IrRh4 (10-11) [R-3m, rhombohedral], thickness t = 9.3 Å by PET-OMAD-S (machine-learned potential) → surface energy σ 2.67 J/m²